[r2SCAN] Ca3MoN3 (P63/m): hull distance = 66 meV atom⁻¹, atomization energy per atom = 4.75 eV atom⁻¹, DOS at EF = 0.30 per eV per atom, band-structure Sommerfeld coefficient γ_band = 4.97 mJ/(mol K²), calculated density = 3.48 g/cm³
[r2SCAN] spinel magnesium thiochromite (MgCr2S4): Cv(50 K) = 18.9 J/(mol K), Cv(100 K) = 68.6 J/(mol K), Cv(200 K) = 130.2 J/(mol K), Cv(298 K) = 151.9 J/(mol K), Cv(600 K) = 168.7 J/(mol K), Cv(1000 K) = 172.2 J/(mol K)
[r2SCAN+rVV10] Ga₂Eu₃As₄ (C2/c): hull distance = 31 meV atom⁻¹, atomization energy per atom = 3.89 eV atom⁻¹, DOS at EF = 0.07 per eV per atom, band-structure Sommerfeld coefficient γ_band = 1.44 mJ/(mol K²), calculated density = 6.54 g/cm³ [lab value: density 6.327 g/cm³ (monoclinic, single crystal, 200 K, calculated from X-ray cell)]
[r2SCAN+rVV10] beta-MgCl2 (P-3m1): vibrational entropy at 50 K = 6.6 J/(mol K), vibrational entropy at 100 K = 24.6 J/(mol K), vibrational entropy at 200 K = 60.3 J/(mol K), vibrational entropy at 298 K = 86.4 J/(mol K), vibrational entropy at 600 K = 136.2 J/(mol K), vibrational entropy at 1000 K = 174.0 J/(mol K) [lab value: MgCl2 (chloromagnesite, R-3m): standard entropy 89.63 J/(mol K) (298 K)]
[r2SCAN] AlMnPt₂ (P4/mmm): hull distance = 20 meV atom⁻¹, atomization energy per atom = 5.46 eV atom⁻¹, DOS at EF = 0.18 per eV per atom, band-structure Sommerfeld coefficient γ_band = 1.72 mJ/(mol K²), calculated density = 13.52 g/cm³, formation energy per atom including spin-orbit coupling = -0.890 eV atom⁻¹
[r2SCAN] RuFe₂Ta (P4mm): hull distance = 52 meV atom⁻¹, atomization energy per atom = 6.06 eV atom⁻¹, DOS at EF = 0.24 per eV per atom, band-structure Sommerfeld coefficient γ_band = 2.28 mJ/(mol K²), calculated density = 11.83 g/cm³, formation energy per atom including spin-orbit coupling = -0.168 eV atom⁻¹
[r2SCAN] Zn₁₁NiSr (C2/m): hull distance = 67 meV atom⁻¹, atomization energy per atom = 1.91 eV atom⁻¹, DOS at EF = 0.39 per eV per atom, band-structure Sommerfeld coefficient γ_band = 12.0 mJ/(mol K²), calculated density = 7.17 g/cm³
[PBEsol+DMFT] Pt₂VSSe₅ (P3m1): electronic specific-heat coefficient γ = 70.236 mJ/(mol K²)
[PBEsol+DMFT] Al₃NiCoRu (P3m1): electronic specific-heat coefficient γ = 9.288 mJ/(mol K²)
[r2SCAN] Ba3Sn13 (Amm2): hull distance = 108 meV atom⁻¹, atomization energy per atom = 3.31 eV atom⁻¹, DOS at EF = 0.47 per eV per atom, band-structure Sommerfeld coefficient γ_band = 17.9 mJ/(mol K²), calculated density = 6.37 g/cm³, formation energy per atom including spin-orbit coupling = -0.284 eV atom⁻¹
[r2SCAN] silver(I) disulfate (Ag₂S₂O₇) (P-1): vibrational entropy at 50 K = 47 J/(mol K), vibrational entropy at 100 K = 109 J/(mol K), vibrational entropy at 200 K = 201 J/(mol K), vibrational entropy at 298 K = 270 J/(mol K), vibrational entropy at 600 K = 420 J/(mol K), vibrational entropy at 1000 K = 548 J/(mol K)
[PBEsol+DMFT] Mg2Rh6C (Fm-3m): electronic specific-heat coefficient γ = 18.423 mJ/(mol K²)